According to r²SCAN+rVV10, harmonic, Rb2SnTe4 (Pnma) (element: Rb) has an upper-to-lower edge frequency ratio of the lowest phonon band gap (r2SCAN, 1 if no gap) of 1.25, a ZPVE (r²SCAN) of 15.3 meV/atom, a vib. entropy (298 K, r2SCAN) of 366.8 J/(mol K), a r2SCAN Rb-projected mean phonon frequency ⟨ω⟩ of 61 cm^-1, a ⟨F⟩_Rb (r²SCAN) of 21 N/m and a single-axis r.m.s. atomic displacement √⟨u²⟩ of Rb at T = 0 K (r2SCAN meta-GGA) of 0.0615 angstrom.
At the r²SCAN, harmonic level, the yttrium zirconium nitride YZr2N3 (P-3m1) shows an upper-to-lower edge frequency ratio of the lowest phonon band gap (r2SCAN, 1 if no gap) of 1.57, a ZPVE (r²SCAN) of 60.2 meV/atom and a vib. entropy (298 K, r2SCAN) of 116.4 J/(mol K).
According to r²SCAN, harmonic, the niobium tin carbide Nb4SnC2 (Cmcm) (element: Nb) has an upper-to-lower edge frequency ratio of the lowest phonon band gap (r2SCAN, 1 if no gap) of 1.84, a ZPVE (r²SCAN) of 52.3 meV/atom, a vib. entropy (298 K, r2SCAN) of 172.9 J/(mol K), a r2SCAN Nb-projected mean phonon frequency ⟨ω⟩ of 185 cm^-1, a ⟨F⟩_Nb (r²SCAN) of 222 N/m and a single-axis r.m.s. atomic displacement √⟨u²⟩ of Nb at T = 0 K (r2SCAN meta-GGA) of 0.0341 angstrom.
According to r²SCAN, harmonic, V3Ni7 (C2/m) has an upper-to-lower edge frequency ratio of the lowest phonon band gap (r2SCAN, 1 if no gap) of 1, a ZPVE (r²SCAN) of 39.6 meV/atom, a vib. entropy (298 K, r2SCAN) of 264 J/(mol K) and a r2SCAN harmonic volumetric specific heat at 298 K of 3.422 MJ/(m³·K).
According to r²SCAN+rVV10, harmonic, Ni7SbAs2 (P6_3cm) (element: Sb) has an upper-to-lower edge frequency ratio of the lowest phonon band gap (r2SCAN, 1 if no gap) of 1.03, a ZPVE (r²SCAN) of 31.5 meV/atom, a vib. entropy (298 K, r2SCAN) of 339 J/(mol K), a r2SCAN Sb-projected mean phonon frequency ⟨ω⟩ of 156 cm^-1, a ⟨F⟩_Sb (r²SCAN) of 227 N/m and a single-axis r.m.s. atomic displacement √⟨u²⟩ of Sb at T = 0 K (r2SCAN meta-GGA) of 0.0363 angstrom.
At the r²SCAN, harmonic level, Be4SiO3N2 (I-4m2) shows an upper-to-lower edge frequency ratio of the lowest phonon band gap (r2SCAN, 1 if no gap) of 1, a ZPVE (r²SCAN) of 116.5 meV/atom and a vib. entropy (298 K, r2SCAN) of 69 J/(mol K).
As measured, AgI (iodargyrite, P63mc) has a standard entropy of 115.5 J/(mol K) (298 K). At the r²SCAN+rVV10, harmonic level, zinc-blende silver iodide (AgI) (element: Ag) shows an upper-to-lower edge frequency ratio of the lowest phonon band gap (r2SCAN, 1 if no gap) of 1.16, a ZPVE (r²SCAN) of 14.2 meV/atom, a vib. entropy (298 K, r2SCAN) of 113.2 J/(mol K), a r2SCAN Ag-projected mean phonon frequency ⟨ω⟩ of 68 cm^-1, a ⟨F⟩_Ag (r²SCAN) of 41 N/m and a single-axis r.m.s. atomic displacement √⟨u²⟩ of Ag at T = 0 K (r2SCAN meta-GGA) of 0.0655 angstrom.
At the r²SCAN, harmonic level, NbPt6Ga (P4/mmm) shows an upper-to-lower edge frequency ratio of the lowest phonon band gap (r2SCAN, 1 if no gap) of 1, a ZPVE (r²SCAN) of 22.5 meV/atom and a vib. entropy (298 K, r2SCAN) of 324.8 J/(mol K).
At the r²SCAN, harmonic level, the strontium lanthanum gallium oxide SrLaGa3O7 (Cmm2) shows an upper-to-lower edge frequency ratio of the lowest phonon band gap (r2SCAN, 1 if no gap) of 1.07, a ZPVE (r²SCAN) of 62.6 meV/atom and a vib. entropy (298 K, r2SCAN) of 270 J/(mol K).
When PtS (P42/mmc) is measured, the standard entropy is 55.06 J/(mol K) (298 K). According to r²SCAN, harmonic, platinum(II) sulfide (PtS) (P4_2/m) has an upper-to-lower edge frequency ratio of the lowest phonon band gap (r2SCAN, 1 if no gap) of 1.93, a ZPVE (r²SCAN) of 45.3 meV/atom and a vib. entropy (298 K, r2SCAN) of 55.0 J/(mol K).
According to r²SCAN, harmonic, Hf4ZrC4 (C2/m) has an upper-to-lower edge frequency ratio of the lowest phonon band gap (r2SCAN, 1 if no gap) of 1.82, a ZPVE (r²SCAN) of 63.2 meV/atom and a vib. entropy (298 K, r2SCAN) of 190.8 J/(mol K).
At the r²SCAN, harmonic level, the niobium nitride Nb4N5 (I4/m) shows an upper-to-lower edge frequency ratio of the lowest phonon band gap (r2SCAN, 1 if no gap) of 1.19, a ZPVE (r²SCAN) of 69.9 meV/atom and a vib. entropy (298 K, r2SCAN) of 160.2 J/(mol K).
According to r²SCAN, harmonic, chalcopyrite AgAlS2 (I-42d) has an upper-to-lower edge frequency ratio of the lowest phonon band gap (r2SCAN, 1 if no gap) of 1.16, a ZPVE (r²SCAN) of 42.8 meV/atom and a vib. entropy (298 K, r2SCAN) of 124.8 J/(mol K).
At the r²SCAN, harmonic level, HfNi2B2 (I4/mmm) shows an upper-to-lower edge frequency ratio of the lowest phonon band gap (r2SCAN, 1 if no gap) of 1.33, a ZPVE (r²SCAN) of 61.4 meV/atom and a vib. entropy (298 K, r2SCAN) of 100.5 J/(mol K).
According to r²SCAN+rVV10, harmonic, Y5SbTe4 (I4/m) (element: Te) has an upper-to-lower edge frequency ratio of the lowest phonon band gap (r2SCAN, 1 if no gap) of 1, a ZPVE (r²SCAN) of 21.3 meV/atom, a vib. entropy (298 K, r2SCAN) of 425 J/(mol K), a r2SCAN Te-projected mean phonon frequency ⟨ω⟩ of 113 cm^-1, a ⟨F⟩_Te (r²SCAN) of 110 N/m and a single-axis r.m.s. atomic displacement √⟨u²⟩ of Te at T = 0 K (r2SCAN meta-GGA) of 0.0382 angstrom.
At the harmonic phonons (r²SCAN, with PBEsol+U's Born charges) level, In14CrGe6S28 (P-1) shows an upper-to-lower edge frequency ratio of the lowest phonon band gap (r2SCAN, 1 if no gap) of 1, a ZPVE (r²SCAN) of 32.8 meV/atom, a vib. entropy (298 K, r2SCAN) of 1700 J/(mol K) and a harmonic heat capacity CV at 298 K (r2SCAN) of 1137 J/(mol K).
According to r²SCAN, harmonic, Ti2PbC (P63/mmc) has an upper-to-lower edge frequency ratio of the lowest phonon band gap (r2SCAN, 1 if no gap) of 1.56, a ZPVE (r²SCAN) of 53.2 meV/atom and a vib. entropy (298 K, r2SCAN) of 100.0 J/(mol K).
According to r²SCAN+rVV10, harmonic, the yttrium tin nitride Y4SnN3 (P6_3/mmc) has an upper-to-lower edge frequency ratio of the lowest phonon band gap (r2SCAN, 1 if no gap) of 1.11, a ZPVE (r²SCAN) of 48.0 meV/atom and a vib. entropy (298 K, r2SCAN) of 202.4 J/(mol K).
At the r²SCAN, harmonic level, Ni3ZnSi2 (P6/mmm) (element: Zn) shows an upper-to-lower edge frequency ratio of the lowest phonon band gap (r2SCAN, 1 if no gap) of 1.14, a ZPVE (r²SCAN) of 42.9 meV/atom, a vib. entropy (298 K, r2SCAN) of 158.4 J/(mol K), a r2SCAN Zn-projected mean phonon frequency ⟨ω⟩ of 151 cm^-1, a ⟨F⟩_Zn (r²SCAN) of 107 N/m and a single-axis r.m.s. atomic displacement √⟨u²⟩ of Zn at T = 0 K (r2SCAN meta-GGA) of 0.0464 angstrom.
At the r²SCAN, harmonic level, Sc2GeTe4 (C2/m) shows an upper-to-lower edge frequency ratio of the lowest phonon band gap (r2SCAN, 1 if no gap) of 1, a ZPVE (r²SCAN) of 21.6 meV/atom and a vib. entropy (298 K, r2SCAN) of 300.3 J/(mol K).
At the r²SCAN, harmonic level, the calcium nickel ruthenium germanide CaNiRuGe2 (I-4m2) shows an upper-to-lower edge frequency ratio of the lowest phonon band gap (r2SCAN, 1 if no gap) of 1.04, a ZPVE (r²SCAN) of 34.4 meV/atom and a vib. entropy (298 K, r2SCAN) of 152.5 J/(mol K).
At the r²SCAN, harmonic level, Na6Ho8O12(O2)3 (P2_1/c) shows an upper-to-lower edge frequency ratio of the lowest phonon band gap (r2SCAN, 1 if no gap) of 1.34, a ZPVE (r²SCAN) of 54.6 meV/atom and a vib. entropy (298 K, r2SCAN) of 752 J/(mol K).
According to r²SCAN, harmonic, the Mg-Au-Ga compound MgAuGa (P-62m) has an upper-to-lower edge frequency ratio of the lowest phonon band gap (r2SCAN, 1 if no gap) of 1.17, a ZPVE (r²SCAN) of 25.8 meV/atom and a vib. entropy (298 K, r2SCAN) of 117.3 J/(mol K).
According to r²SCAN, harmonic, the Zr-Ga-Al compound Zr3Ga3Al (C2/m) has an upper-to-lower edge frequency ratio of the lowest phonon band gap (r2SCAN, 1 if no gap) of 1.1, a ZPVE (r²SCAN) of 34.4 meV/atom and a vib. entropy (298 K, r2SCAN) of 214.9 J/(mol K).